At the HSE level, KU2Se6 (Immm, No. 71) shows a calculated energy band gap of 0.00 eV. According to r2SCAN+rVV10, AlInN2(100) [Pmc2_1] [wurtzite (11-20)] with a Rb2HgO2(101) [I4/mmm] overlayer has a work of separation of 0.860 J/m2, a minimum distance across the interface d_min of 2.18 Å and an interface dipole of -3.82 eV. According to r²SCAN, ScPdB4 (Pbam, No. 55) has a magnitude of the Pd quadrupole coupling constant of 6.25 MHz and a highest Pd NQR frequency of 1.81 MHz. According to HSE06 with r2SCAN's spin-orbit shift, the YOBr/MoSi2N4 vdW heterojunction has a calculated band gap of the bottom layer of 2.40 eV and a calculated band gap of the top layer of 5.89 eV. According to r²SCAN, NbRh2 (Cmmm, No. 65) has a r2SCAN plasma frequency of 4.18 eV, a r2SCAN resistivity of a square wire of width 8 nm at 300 K of 24.3 uOhm cm, a ρph(77 K) from Ziman's resistivity formula of 3.06 uOhm cm, a τ_Drude (300 K, r2SCAN) of 12.9 fs, a phonon-limited temperature coefficient of resistivity α (r2SCAN, 300 K) of 0.366 % per K and a ρ_max/ρ_min over crystal directions in r2SCAN of 1.98. At the r²SCAN level, RhPd2Al2 (Cmmm) shows an interband contribution to ε2 at 3 eV of 9.4 and an interband contribution to ε2 at 5 eV of 6.7. According to r²SCAN, Ca3Ir2Zn3 (Pnma) has a density of states at the Fermi level of 0.42 per eV per atom. According to r²SCAN, PtAg6Au12 (R-3, No. 148) has a cell volume per atom of 17.3 A^3/atom. At the GW (G0W0 from r2SCAN) level, barium metavanadate (BaV2O6) (C222, No. 21) shows a calculated direct band gap of 5.16 eV, a VBM quasiparticle weight Z of 0.73, a quasiparticle renormalization factor Z at the CBM of 0.75, a calculated Eg (with SOC) of 5.09 eV and a calculated lowest direct energy gap with spin–orbit effects of 5.16 eV. At the r2SCAN+U shifted to the HSE06 gap level, CrNbVO6 (P42nm) shows a RI (long-wavelength limit) of 2.51, a high-frequency relative permittivity of 6.32, a 589 nm refractive index of 2.74, a birefringence Δn at long wavelengths of 0.067, a birefringence value (Δn) at λ = 589 nm of 0.062 and a direct absorption onset at α = 1 μm⁻¹ of 2.46 eV. According to r²SCAN, Ni3Zn2Sn (P-3m1, No. 164) (+3.6% shear strain between [11-20] and [0001]) has an avg. NN distance rNN of 2.478 Å, a smallest first-neighbour distance of tin of 2.549 Å and a longest Sn bond length in the first coordination shell of 2.584 Å. At the HSE level, CsLaCuO3 (C2/m, No. 12) shows a calculated direct band gap of 3.33 eV.